Computed values

1. Ca$_3$Hf$_2$TiAs$_6$ in C2/m, no. 12: r2SCAN meta-GGA plasma frequency 2.22 eV, root mean square (RMS) electron velocity on the Fermi surface 5.48 ×10⁵ m/s, electrical resistivity times electron MFP 56.3 ×10⁻¹⁶ Ω m², minimum plasma frequency 1.87 eV, largest principal plasma frequency 2.39 eV, ρ$_{0λ}$ along the best axis 48.9 ×10⁻¹⁶ Ω m²
2. Ca4MgAu in C2/c: r2SCAN meta-GGA plasma frequency 3.24 eV, root mean square (RMS) electron velocity on the Fermi surface 4.09 ×10⁵ m/s, electrical resistivity times electron MFP 20.4 ×10⁻¹⁶ Ω m², minimum plasma frequency 2.99 eV, largest principal plasma frequency 3.55 eV, ρ$_{0λ}$ along the best axis 17.4 ×10⁻¹⁶ Ω m²
3. ScNiZn$_4$ in C2/m, no. 12: r2SCAN meta-GGA plasma frequency 4.64 eV, root mean square (RMS) electron velocity on the Fermi surface 5.49 ×10⁵ m/s, electrical resistivity times electron MFP 13.3 ×10⁻¹⁶ Ω m², minimum plasma frequency 3.88 eV, largest principal plasma frequency 5.01 eV, ρ$_{0λ}$ along the best axis 11.4 ×10⁻¹⁶ Ω m²
4. Zr$_3$Cu$_2$Al$_4$ in C2/m, no. 12: r2SCAN meta-GGA plasma frequency 3.41 eV, root mean square (RMS) electron velocity on the Fermi surface 4.07 ×10⁵ m/s, electrical resistivity times electron MFP 18.2 ×10⁻¹⁶ Ω m², minimum plasma frequency 2.63 eV, largest principal plasma frequency 4.47 eV, ρ$_{0λ}$ along the best axis 12.3 ×10⁻¹⁶ Ω m²
5. PaTcH$_5$ in Immm, no. 71: r2SCAN meta-GGA plasma frequency 1.92 eV, root mean square (RMS) electron velocity on the Fermi surface 2.50 ×10⁵ m/s, electrical resistivity times electron MFP 36.9 ×10⁻¹⁶ Ω m², minimum plasma frequency 0.86 eV, largest principal plasma frequency 2.71 eV, ρ$_{0λ}$ along the best axis 20.4 ×10⁻¹⁶ Ω m²
6. NiPt$_4$Zn$_3$ in I4/mmm, no. 139: r2SCAN meta-GGA plasma frequency 3.80 eV, root mean square (RMS) electron velocity on the Fermi surface 5.10 ×10⁵ m/s, electrical resistivity times electron MFP 18.5 ×10⁻¹⁶ Ω m², minimum plasma frequency 3.65 eV, largest principal plasma frequency 3.87 eV, ρ$_{0λ}$ along the best axis 18.1 ×10⁻¹⁶ Ω m²
7. Ti$_3$Mn$_4$Ga in P4/mmm, no. 123: r2SCAN meta-GGA plasma frequency 3.67 eV, root mean square (RMS) electron velocity on the Fermi surface 2.84 ×10⁵ m/s, electrical resistivity times electron MFP 11.5 ×10⁻¹⁶ Ω m², minimum plasma frequency 0.66 eV, largest principal plasma frequency 4.47 eV, ρ$_{0λ}$ along the best axis 7.84 ×10⁻¹⁶ Ω m²
8. ordered Ta$_{0.75}$Nb$_{0.25}$ in Fm$\bar{3}$m, no. 225: r2SCAN meta-GGA plasma frequency 8.74 eV, root mean square (RMS) electron velocity on the Fermi surface 6.48 ×10⁵ m/s, electrical resistivity times electron MFP 4.33 ×10⁻¹⁶ Ω m²
9. TiNbMnRu in P4mm, no. 99: r2SCAN meta-GGA plasma frequency 3.95 eV, root mean square (RMS) electron velocity on the Fermi surface 5.53 ×10⁵ m/s, electrical resistivity times electron MFP 19.3 ×10⁻¹⁶ Ω m², minimum plasma frequency 3.53 eV, largest principal plasma frequency 4.15 eV, ρ$_{0λ}$ along the best axis 17.9 ×10⁻¹⁶ Ω m²
10. Ca$_4$MgIr in C2/c, no. 15: r2SCAN meta-GGA plasma frequency 2.98 eV, root mean square (RMS) electron velocity on the Fermi surface 4.17 ×10⁵ m/s, electrical resistivity times electron MFP 24.8 ×10⁻¹⁶ Ω m², minimum plasma frequency 2.84 eV, largest principal plasma frequency 3.19 eV, ρ$_{0λ}$ along the best axis 21.4 ×10⁻¹⁶ Ω m²
11. Mg$_3$Pd$_4$As in R$\bar{3}$m, no. 166: r2SCAN meta-GGA plasma frequency 4.60 eV, root mean square (RMS) electron velocity on the Fermi surface 6.58 ×10⁵ m/s, electrical resistivity times electron MFP 16.3 ×10⁻¹⁶ Ω m², minimum plasma frequency 3.65 eV, largest principal plasma frequency 5.01 eV, ρ$_{0λ}$ along the best axis 14.4 ×10⁻¹⁶ Ω m²
12. Mg$_6$Pd$_{16}$Si$_7$ in Fm$\bar{3}$m, no. 225: r2SCAN meta-GGA plasma frequency 3.03 eV, root mean square (RMS) electron velocity on the Fermi surface 3.23 ×10⁵ m/s, electrical resistivity times electron MFP 19.7 ×10⁻¹⁶ Ω m²
13. NiPd$_8$Ag$_2$ in C2/m, no. 12: r2SCAN meta-GGA plasma frequency 4.31 eV, root mean square (RMS) electron velocity on the Fermi surface 3.61 ×10⁵ m/s, electrical resistivity times electron MFP 13.1 ×10⁻¹⁶ Ω m², minimum plasma frequency 4.09 eV, largest principal plasma frequency 4.44 eV, ρ$_{0λ}$ along the best axis 12.0 ×10⁻¹⁶ Ω m²
14. Ag$_5$BiTe$_6$ in C2/m, no. 12: r2SCAN+rVV10 plasma frequency 4.42 eV, root mean square (RMS) electron velocity on the Fermi surface 6.15 ×10⁵ m/s, electrical resistivity times electron MFP 16.3 ×10⁻¹⁶ Ω m², minimum plasma frequency 4.24 eV, largest principal plasma frequency 4.61 eV, ρ$_{0λ}$ along the best axis 15.3 ×10⁻¹⁶ Ω m²
15. CrNi$_{14}$Ir in Amm2, no. 38: r2SCAN meta-GGA plasma frequency 4.12 eV, root mean square (RMS) electron velocity on the Fermi surface 2.55 ×10⁵ m/s, electrical resistivity times electron MFP 9.30 ×10⁻¹⁶ Ω m², minimum plasma frequency 3.56 eV, largest principal plasma frequency 4.73 eV, ρ$_{0λ}$ along the best axis 7.76 ×10⁻¹⁶ Ω m²
16. WNi2Cu in P4/mmm: r2SCAN meta-GGA plasma frequency 5.57 eV, root mean square (RMS) electron velocity on the Fermi surface 5.23 ×10⁵ m/s, electrical resistivity times electron MFP 9.10 ×10⁻¹⁶ Ω m², minimum plasma frequency 5.21 eV, largest principal plasma frequency 5.74 eV, ρ$_{0λ}$ along the best axis 8.59 ×10⁻¹⁶ Ω m²